Computed values

At the r²SCAN+D4 level, Sb2Se2Te in No. 166 shows a cell volume (hexagonal axes) of 879.3 Å³, a number of atoms in the cell of 30 and a volume per atom of 29.31 Å³.
At the DFT (PBE) level, Fe2PdTi in No. 99 shows a cell volume (Z = 1) of 54.74 Å³.
According to DFT (PBEsol), hexagonal lanthanum(III) oxide in No. 164 has a cell volume of 79.69 Å³, a number of atoms in the cell of 5 and a volume per atom of 15.94 Å³.
At the EAM (force field) level, CoNiPt in No. 107 shows a cell volume (6 atoms) of 72.14 Å³.
At the DFT (PBEsol) level, silver(I) chromate in No. 63 shows a cell volume (28 atoms) of 376.4 Å³ and a volume per atom of 13.44 Å³.
According to r2SCAN meta-GGA, Li3N in P6/mmm has a cell volume (4 atoms) of 44.08 Å³.
According to MS0, GeHfTi in No. 129 has a cell volume (Z = 2) of 107.1 Å³.
At the HSE06 hybrid DFT level, AgAlY in No. 194 shows a cell volume of 131.0 Å³, a number of formula units Z of 2 and a volume per atom of 21.84 Å³.
At the PET-MAD-S 1.6 (machine-learned potential) level, antimony(III) selenide in No. 71 shows a cell volume of 538.0 Å³ and a number of formula units Z of 4.
At the PBE+D3(BJ) level, CuGaBr4 in P2/m shows a cell volume of 148.6 Å³, a number of atoms in the cell of 6 and a volume per atom of 24.77 Å³.
At the HSE06 hybrid DFT level, Ca5S6Sr in No. 12 shows a cell volume (24 atoms) of 574.2 Å³.
At the r2SCAN meta-GGA level, Pt2Sn7Sr3 in No. 65 shows a cell volume of 648.0 Å³ and a number of formula units Z of 2.
At the DFT-LDA level, IrLiSnTi in No. 216 shows a cell volume of 237.9 Å³ and a number of formula units Z of 4.
According to r²SCAN+U, Li4Ti2V3O9 in C2/m has a cell volume of 324.4 Å³ and a number of formula units Z of 2.
At the r2SCAN meta-GGA level, Ge7S3SeTe3 in No. 160 shows a cell volume (hexagonal axes) of 1017 Å³, a number of formula units Z of 3 and a volume per atom of 24.22 Å³.
According to r²SCAN+U, CrO7V2 in No. 5 has a cell volume of 254.4 Å³, a number of formula units Z of 2 and a volume per atom of 12.72 Å³.